Calculated properties

monoclinic Li2MnUSe4 (space group P2/m) by r2SCAN shifted to the HSE06 gap => calculated onset–gap separation (E_onset − E_gap) 0.27 eV, optical absorption edge at 10 μm⁻¹ (direct transitions only) 2.27 eV, 589 nm absorption coefficient due to k-conserving transitions 3.6 per μm, theoretical maximum power conversion efficiency of a 0.5 μm thick solar cell from direct absorption 19.7 %
Mg9Si5 (space group P63/m) by r2SCAN shifted to the HSE06 gap => calculated onset–gap separation (E_onset − E_gap) 0.95 eV, optical absorption edge at 10 μm⁻¹ (direct transitions only) 1.36 eV, 589 nm absorption coefficient due to k-conserving transitions 61 per μm, theoretical maximum power conversion efficiency of a 0.5 μm thick solar cell from direct absorption 0.4 %
triclinic CsWH2F8 (space group P-1) by r2SCAN+U shifted to the HSE06 gap => calculated onset–gap separation (E_onset − E_gap) 3.99 eV, optical absorption edge at 10 μm⁻¹ (direct transitions only) 6.36 eV, 589 nm absorption coefficient due to k-conserving transitions 0.00 per μm, theoretical maximum power conversion efficiency of a 0.5 μm thick solar cell from direct absorption 0.2 %
rhombohedral RhRuF6 (space group R-3) by r2SCAN shifted to the HSE06 gap => calculated onset–gap separation (E_onset − E_gap) 0.12 eV, optical absorption edge at 10 μm⁻¹ (direct transitions only) 2.68 eV, 589 nm absorption coefficient due to k-conserving transitions 0.00 per μm, theoretical maximum power conversion efficiency of a 0.5 μm thick solar cell from direct absorption 8.9 %